Computed values

When Li3Ce2HfS6 (lithium cerium hafnium sulfide) (C2/m) is calculated with DFT-r2SCAN, the energy above hull (E_hull) is 65 meV per atom, the energy of cohesion is 4.97 eV atom⁻¹, the total DOS at the Fermi energy is 0.38 per eV per atom, the unrenormalised electronic heat capacity coefficient is 10.7 mJ/(mol K²), the D_calc is 4.45 g/cm³ and the energy of formation including the spin-orbit interaction is -1.902 eV atom⁻¹.